Calculated properties

At the DFT-r2SCAN level, K2Lu2Pb2F [I4/mmm] shows a unit cell volume (Z = 2) of 436.5 Å³ and a volume per atom of 31.18 Å³.